| Crystal | Space group | Theory | Vibrational entropy at 50 K [J/(mol K)] | Vibrational entropy at 100 K [J/(mol K)] | Vibrational entropy at 200 K [J/(mol K)] | Vibrational entropy at 298 K [J/(mol K)] | Vibrational entropy at 600 K [J/(mol K)] | Vibrational entropy at 1000 K [J/(mol K)] |
|---|---|---|---|---|---|---|---|---|
| Sr2MgGe2O7 | P-421m | DFT (r2SCAN) | 24 | 78 | 180 | 263 | 440 | 584 |
| Zr2NiP2 | P63/mmc | DFT (r2SCAN) | 7.0 | 32.5 | 86.0 | 127.5 | 208.5 | 271.0 |
| Re2O4Cl5 | P1 | r2SCAN+rVV10 | 73 | 151 | 270 | 355 | 525 | 658 |
| GdGaGe2O7 | P2_1/c, monoclinic | DFT (r2SCAN) | 13 | 53 | 138 | 210 | 370 | 502 |
| CaCoF6 | R-3, rhombohedral | r2SCAN+U | 21.6 | 58.4 | 130.4 | 188.8 | 312.0 | 410.4 |
| Pd3In | Pm-3m, cubic | DFT (r2SCAN) | 19.6 | 60.4 | 119.6 | 157.6 | 226.0 | 276.8 |
| LaZrSbO6 | P312, trigonal | DFT (r2SCAN) | 15.3 | 50.4 | 122.4 | 184.5 | 320.4 | 430.2 |
| BaZn2(BO3)2 | P2_12_12_1, orthorhombic | DFT (r2SCAN) | 25 | 73 | 157 | 224 | 373 | 500 |